At the r²SCAN level, Pu2Au3Al4Si2 (Cmmm) shows a states at the Fermi level of 0.71 per eV per atom.